DFT results

PBEsol run on tetragonal ZnCdMg2O4 [I-42m], +1.6% biaxial strain in the (001) plane finished: average volume per atom = 13 A^3/atom
r²SCAN run on monoclinic NiLa2Ge2 [C2/m] finished: ρλ product along the least favorable axis = 110 ×10⁻¹⁶ Ω m²
rVV10 run on SnZrO3 [R-3] finished: average volume per atom = 18 A^3/atom
r2SCAN+rVV10 run on triclinic C11H18CdO10 [P-1] finished: H–O nearest-neighbor distance = 0.97 angstrom, H–C nearest-neighbor distance = 1.08 angstrom, C–O nearest-neighbor distance = 1.25 angstrom, nearest-neighbour C–C distance = 1.39 angstrom, Cd–O nearest-neighbor distance = 2.25 angstrom